At the r2SCAN+rVV10 level, C12H12ClFN2O3 in P-1 shows a V_zz(Cl) of 35.4 ×10²¹ V/m², a (V_xx − V_yy)/V_zz at the Cl site of 0.03, a Cl NQCC (absolute value) of 69.9 MHz, a maximum chlorine nuclear quadrupole resonance (NQR) frequency of 34.9 MHz, a V_zz(F) of 27.3 ×10²¹ V/m² and a (V_xx − V_yy)/V_zz at the F site of 0.13. According to DFT-r2SCAN, Sc5Ni2Al4 in Pbam has a V_zz(Ni) of 5.80 ×10²¹ V/m², a (V_xx − V_yy)/V_zz at the Ni site of 0.39, a Ni NQCC (absolute value) of 22.7 MHz and a maximum nickel nuclear quadrupole resonance (NQR) frequency of 11.6 MHz. At the DFT-r2SCAN level, Al₄Pt₃MnY₂ in No. 115 shows a V_zz(Y) of 4.95 ×10²¹ V/m², a (V_xx − V_yy)/V_zz at the Y site of 0.41, a V_zz(Mn) of -1.28 ×10²¹ V/m², a Mn NQCC (absolute value) of 10.2 MHz and a maximum manganese nuclear quadrupole resonance (NQR) frequency of 2.75 MHz. At the DFT-r2SCAN level, Mo₂MgO₇ in No. 4 shows a V_zz(Mg) of 3.08 ×10²¹ V/m², a (V_xx − V_yy)/V_zz at the Mg site of 0.58, a Mg NQCC (absolute value) of 14.8 MHz and a maximum magnesium nuclear quadrupole resonance (NQR) frequency of 4.21 MHz.